DFT results

formula	space group	case	theory	DFT (RPBE) adsorption energy for O* [eV]
La3N6V2(001) surface	I4/mmm	slab: large	RPBE	1.125